amorphous HfAl2O5, Nb on Hf's site
functional: DFT-HSE06
remark: this method failed its lab check; a learned potential made the glass
SD of the (+1/0) level above E<sub>V</sub> over sites: 0.33 eV
SD of the (0/-1) level above E<sub>V</sub> over sites: 0.27 eV